Simulation summary

1. Al3 Ru4 Zr1 (P4/mmm): TM unit-cell volume 114.0 Å³, number of formula units Z 1, volume per atom 14.24 Å³